First-principles data

CaAu2ZnGa (I-4m2) was studied in r2SCAN, where its ε″ (interband, 3 eV) equals 4.6 and its ε″ (interband, 5 eV) equals 5.8.
Within r2SCAN, ZnGa2Al2 (Ibam) is found to have an ε″ (interband, 0.5 eV) of 121, an ε″ (interband, 0.75 eV) of 105, an ε″ (interband, 1 eV) of 94, an ε″ (interband, 1.25 eV) of 81, an ε″ (interband, 1.5 eV) of 51 and an ε″ (interband, 2 eV) of 36.
Within r2SCAN, filled skutterudite TbFe4P12 is found to have an ε″ (interband, 0.5 eV) of 16, an ε″ (interband, 0.75 eV) of 5.2, an ε″ (interband, 1 eV) of 3.9, an ε″ (interband, 1.25 eV) of 1.5, an ε″ (interband, 1.5 eV) of 2.9 and an ε″ (interband, 2 eV) of 15.
Within r2SCAN, Mg2CuAg (Fm-3m) is found to have an ε″ (interband, 0.5 eV) of 11, an ε″ (interband, 0.75 eV) of 20, an ε″ (interband, 1 eV) of 11, an ε″ (interband, 1.25 eV) of 9.9, an ε″ (interband, 1.5 eV) of 13 and an ε″ (interband, 2 eV) of 24.
YAsSe (I4/mmm) was studied in r2SCAN, where its ε″ (interband, 0.5 eV) equals 3.1, its ε″ (interband, 0.75 eV) equals 4.6, its ε″ (interband, 1 eV) equals 13, its ε″ (interband, 1.25 eV) equals 7.8, its ε″ (interband, 1.5 eV) equals 5.5 and its ε″ (interband, 2 eV) equals 4.0.
Within r2SCAN, tetragonal BaNi2As2 (I4/mmm) is found to have an ε″ (interband, 0.5 eV) of 40, an ε″ (interband, 0.75 eV) of 22, an ε″ (interband, 1 eV) of 12, an ε″ (interband, 1.25 eV) of 8.3, an ε″ (interband, 1.5 eV) of 8.7 and an ε″ (interband, 2 eV) of 8.3.
Within r2SCAN+rVV10, SrZn3As3 (P63/m) is found to have an ε″ (interband, 0.5 eV) of 18, an ε″ (interband, 0.75 eV) of 14, an ε″ (interband, 1 eV) of 9.7, an ε″ (interband, 1.25 eV) of 10, an ε″ (interband, 1.5 eV) of 5.0 and an ε″ (interband, 2 eV) of 1.8.
V2Rh3Ir3 (P-6m2) was studied in r2SCAN, where its ε″ (interband, 0.5 eV) equals 54, its ε″ (interband, 0.75 eV) equals 47, its ε″ (interband, 1 eV) equals 40, its ε″ (interband, 1.25 eV) equals 47, its ε″ (interband, 1.5 eV) equals 58 and its ε″ (interband, 2 eV) equals 60.
Ca5Pd4Pt (P4/mmm) was studied in r2SCAN, where its ε″ (interband, 0.5 eV) equals 37, its ε″ (interband, 0.75 eV) equals 41, its ε″ (interband, 1 eV) equals 62, its ε″ (interband, 1.25 eV) equals 36, its ε″ (interband, 1.5 eV) equals 19 and its ε″ (interband, 2 eV) equals 8.0.
Mg4In7Sn (P-1) was studied in r2SCAN, where its ε″ (interband, 0.5 eV) equals 239, its ε″ (interband, 0.75 eV) equals 146, its ε″ (interband, 1 eV) equals 85, its ε″ (interband, 1.25 eV) equals 52, its ε″ (interband, 1.5 eV) equals 38 and its ε″ (interband, 2 eV) equals 19.
Ca2PdSi (R3m) was studied in r2SCAN+rVV10, where its ε″ (interband, 0.5 eV) equals 34, its ε″ (interband, 0.75 eV) equals 50, its ε″ (interband, 1 eV) equals 27, its ε″ (interband, 1.25 eV) equals 13, its ε″ (interband, 1.5 eV) equals 7.7 and its ε″ (interband, 2 eV) equals 4.9.
Ba2Au6AlBi (R-3m) was studied in r2SCAN, where its ε″ (interband, 0.5 eV) equals 51, its ε″ (interband, 0.75 eV) equals 45, its ε″ (interband, 1 eV) equals 36, its ε″ (interband, 1.25 eV) equals 27, its ε″ (interband, 1.5 eV) equals 24 and its ε″ (interband, 2 eV) equals 17.
Rh2SnBi (P-6m2) was studied in r2SCAN, where its ε″ (interband, 0.5 eV) equals 11, its ε″ (interband, 0.75 eV) equals 12, its ε″ (interband, 1 eV) equals 28, its ε″ (interband, 1.25 eV) equals 33, its ε″ (interband, 1.5 eV) equals 17 and its ε″ (interband, 2 eV) equals 13.
Within r2SCAN+rVV10, Y4BCl5 (C2/m) is found to have an ε″ (interband, 0.5 eV) of 8.1, an ε″ (interband, 0.75 eV) of 0.88, an ε″ (interband, 1 eV) of 0.49, an ε″ (interband, 1.25 eV) of 1.0, an ε″ (interband, 1.5 eV) of 2.5 and an ε″ (interband, 2 eV) of 6.3.
LaMg2Zn (F-43m) was studied in r2SCAN, where its ε″ (interband, 0.5 eV) equals 0.44, its ε″ (interband, 0.75 eV) equals 7.7, its ε″ (interband, 1 eV) equals 23, its ε″ (interband, 1.25 eV) equals 27, its ε″ (interband, 1.5 eV) equals 17 and its ε″ (interband, 2 eV) equals 30.
Ba2RhInN (P4/mmm) was studied in r2SCAN+rVV10, where its ε″ (interband, 0.5 eV) equals 67, its ε″ (interband, 0.75 eV) equals 42, its ε″ (interband, 1 eV) equals 38, its ε″ (interband, 1.25 eV) equals 24, its ε″ (interband, 1.5 eV) equals 15 and its ε″ (interband, 2 eV) equals 8.0.
Within r2SCAN, TaCoGa5 (P4/mmm) is found to have an ε″ (interband, 0.5 eV) of 67, an ε″ (interband, 0.75 eV) of 40, an ε″ (interband, 1 eV) of 23, an ε″ (interband, 1.25 eV) of 23, an ε″ (interband, 1.5 eV) of 19 and an ε″ (interband, 2 eV) of 21.
ZrPd5Ge (P4/mmm) was studied in r2SCAN, where its ε″ (interband, 0.5 eV) equals 9.0, its ε″ (interband, 0.75 eV) equals 16, its ε″ (interband, 1 eV) equals 21, its ε″ (interband, 1.25 eV) equals 31, its ε″ (interband, 1.5 eV) equals 35 and its ε″ (interband, 2 eV) equals 34.
Within r2SCAN, Ca2NiPt3Sb4 (P-4m2) is found to have an ε″ (interband, 0.5 eV) of 77, an ε″ (interband, 0.75 eV) of 35, an ε″ (interband, 1 eV) of 26, an ε″ (interband, 1.25 eV) of 25, an ε″ (interband, 1.5 eV) of 14 and an ε″ (interband, 2 eV) of 9.6.
Within r2SCAN, Sr2AgAu6Ge (C2/m) is found to have an ε″ (interband, 3 eV) of 5.9 and an ε″ (interband, 5 eV) of 4.4.
BaRuIrSi2 (I-4m2) was studied in r2SCAN, where its ε″ (interband, 0.5 eV) equals 14, its ε″ (interband, 0.75 eV) equals 8.1, its ε″ (interband, 1 eV) equals 7.6, its ε″ (interband, 1.25 eV) equals 14, its ε″ (interband, 1.5 eV) equals 21 and its ε″ (interband, 2 eV) equals 12.
Within r2SCAN, Sr3Ni4P4 (Immm) is found to have an ε″ (interband, 0.5 eV) of 36, an ε″ (interband, 0.75 eV) of 24, an ε″ (interband, 1 eV) of 17, an ε″ (interband, 1.25 eV) of 14, an ε″ (interband, 1.5 eV) of 12 and an ε″ (interband, 2 eV) of 9.3.
Within r2SCAN, FeSi3 (P21/m) is found to have an ε″ (interband, 0.5 eV) of 8.8, an ε″ (interband, 0.75 eV) of 11, an ε″ (interband, 1 eV) of 15, an ε″ (interband, 1.25 eV) of 17, an ε″ (interband, 1.5 eV) of 19 and an ε″ (interband, 2 eV) of 20.
Ni4Rh (I4/mmm) was studied in r2SCAN, where its ε″ (interband, 3 eV) equals 11 and its ε″ (interband, 5 eV) equals 4.7.
Within r2SCAN, BaCaPd4Sn2 (P-6m2) is found to have an ε″ (interband, 3 eV) of 6.2 and an ε″ (interband, 5 eV) of 6.2.
Within r2SCAN, Tb2Ni5C3 (P4/mbm) is found to have an ε″ (interband, 0.5 eV) of 58, an ε″ (interband, 0.75 eV) of 39, an ε″ (interband, 1 eV) of 26, an ε″ (interband, 1.25 eV) of 26, an ε″ (interband, 1.5 eV) of 26 and an ε″ (interband, 2 eV) of 13.
Within r2SCAN, Zr2PdZn (I4/mmm) is found to have an ε″ (interband, 0.5 eV) of 97, an ε″ (interband, 0.75 eV) of 55, an ε″ (interband, 1 eV) of 31, an ε″ (interband, 1.25 eV) of 20, an ε″ (interband, 1.5 eV) of 16 and an ε″ (interband, 2 eV) of 9.9.
La2Cu5Zn12 (R-3m) was studied in r2SCAN, where its ε″ (interband, 0.5 eV) equals 150, its ε″ (interband, 0.75 eV) equals 82, its ε″ (interband, 1 eV) equals 53, its ε″ (interband, 1.25 eV) equals 31, its ε″ (interband, 1.5 eV) equals 22 and its ε″ (interband, 2 eV) equals 17.
Within r2SCAN+U, BaFeF6 (R-3m) is found to have an ε″ (interband, 0.5 eV) of 0.09, an ε″ (interband, 0.75 eV) of 0.00, an ε″ (interband, 1 eV) of 0.00, an ε″ (interband, 1.25 eV) of 0.00, an ε″ (interband, 1.5 eV) of 0.11 and an ε″ (interband, 2 eV) of 0.93.
Nb5Rh4Cu (P4/mmm) was studied in r2SCAN, where its ε″ (interband, 0.5 eV) equals 109, its ε″ (interband, 0.75 eV) equals 54, its ε″ (interband, 1 eV) equals 30, its ε″ (interband, 1.25 eV) equals 24, its ε″ (interband, 1.5 eV) equals 24 and its ε″ (interband, 2 eV) equals 31.
ScAsSe (I4/mmm) was studied in r2SCAN, where its ε″ (interband, 3 eV) equals 13 and its ε″ (interband, 5 eV) equals 9.2.
Within r2SCAN, W5Sb4 (I4/m) is found to have an ε″ (interband, 3 eV) of 15 and an ε″ (interband, 5 eV) of 14.